Computed values

Fe2O3 in No. 167 | SevenNet-l3i5 (machine-learned potential) (remark: not the ground state) | cell volume (hexagonal axes): 318.1 Å³ | number of formula units Z: 6
CuIn5Te8 in No. 5 | HSE | unit cell volume: 979.2 Å³ | number of formula units Z: 2
AgLa3Y2 in No. 123 | mBEEF | volume of the unit cell (Z = 1): 197.5 Å³ | volume per atom: 32.92 Å³
Hf4Sn3Ge in No. 215 | GGA-PBEsol | unit cell volume: 255.4 Å³ | number of formula units Z: 1